Calculated properties

DFT-PBE gives YGaN2 (P3m1) a unit cell volume (4 atoms) of 60.57 Å³. DFT-r2SCAN gives α-quartz SiO2 a cell volume (Z = 3) of 113.9 Å³ and a volume per atom of 12.65 Å³. SG4 predicts that LiZrRhSn (F-43m) has a unit cell volume of 262.0 Å³ and a number of atoms in the cell of 16. HSEsol gives Nb5W (Cmmm) a cell volume V of 204.7 Å³ and a number of atoms in the cell of 12.